Calculated properties

Ca2MnN3 (Immm) by r²SCAN+rVV10 -> magnetic moment 1.11 μB per formula unit
Y2Sc2Si2O (I4/mmm) by r²SCAN -> magnetic moment 1.6 μB per formula unit
CsVO2(SeO3) (#4) by r²SCAN -> magnetic moment 0.00 μB per formula unit
Cr4ZnGeC2 (#187) by r²SCAN -> magnetic moment 0.58 μB per formula unit
RuO2 (Pa-3) by vdW-DF-cx -> magnetic moment 0.00 μB per formula unit
CaFe5Si3 (#63) by r²SCAN -> magnetic moment 11.35 μB per formula unit
Na2CdMnCl6 (R3) by PBEsol+SOC (remark: other calculations of this phase find no net moment) -> magnetic moment 5.00 μB per formula unit
Bi2CuSbSe5 (Pnma) by r²SCAN+rVV10 -> magnetic moment 0.00 μB per formula unit